Calculated properties

With DFT (r2SCAN), we obtain for CsAlH5As3O12 (Cc) a distance to the convex hull of 0.0 meV per atom, a crystal binding energy relative to isolated atoms of 4.23 eV per atom and a density of 3.73 g/cm3. In the lab, CsAlH5As3O12 (monoclinic) shows a density of 3.756 g/cm³ (calculated from X-ray cell).